Computed values

Ag<sub>2</sub>InSnSb<sub>2</sub> (space group R3m, No. 160) by optB88-vdW => cell volume V (hexagonal axes, 18 atoms) 475.7 Å³, volume per atom 26.43 Å³
HgVAl<sub>4</sub>Se<sub>8</sub> (space group F-43m, No. 216) by DFT-PBE => unit cell volume 1296 Å³, number of formula units Z 4, volume per atom 23.14 Å³
TaMo6 (space group R-3m) by hybrid DFT (HSE06) => unit cell volume (hexagonal axes) 330.3 Å³, number of formula units Z 3, volume per atom 15.73 Å³
MgHgSe<sub>2</sub> (space group C2/m, No. 12) by DFT-PBEsol => unit cell volume 193.1 Å³, number of atoms in the cell 8
CuAgZnSiTe<sub>4</sub> (space group I-4, No. 82) by DFT-PBEsol => cell volume (Z = 2) 439.5 Å³
Nb5Te2 (space group I4/mmm) by HSE06+D3(BJ) => unit cell volume (Z = 2) 270.4 Å³, volume per atom 19.31 Å³
SmMoO<sub>4</sub> (space group C2/c, No. 15) by r2SCAN+U => cell volume (24 atoms) 306.7 Å³, volume per atom 12.78 Å³
BaYNiO<sub>4</sub> (space group Pnma, No. 62) by r2SCAN+U => unit cell volume (56 atoms) 741.4 Å³
CrMnS<sub>4</sub> (space group Cmmm, No. 65) by PET-OMat-S (machine-learned potential) (remark: not the ground state) => unit cell volume (12 atoms) 210.6 Å³
Ta3Nb3In2 (space group I4mm) by optB88-vdW => conventional cell volume 305.2 Å³, number of atoms in the cell 16, volume per atom 19.07 Å³
TiMgGa (space group P6<sub>3</sub>/mmc, No. 194) by SOGGA => cell volume 99.90 Å³, number of formula units Z 2
KAmPo<sub>2</sub> (space group R-3m, No. 166) by r2SCAN+rVV10 => unit cell volume (hexagonal axes, 12 atoms) 468.7 Å³, volume per atom 39.06 Å³
BaHo<sub>2</sub>Te<sub>4</sub> (space group Pnma, No. 62) by r2SCAN+rVV10 => conventional cell volume 975.0 Å³, number of formula units Z 4, volume per atom 34.82 Å³
Cs2Sb2SSe3 (space group P1) by hybrid DFT (HSE06) => unit cell volume 329.1 Å³, number of formula units Z 1
L10 MnPd (space group P4/mmm, No. 123) by DFT (r2SCAN) => cell volume V (Z = 1) 29.48 Å³
WSSe (space group R3m, No. 160) by GFN1-xTB (tight binding) => unit cell volume (hexagonal axes, Z = 3) 157.8 Å³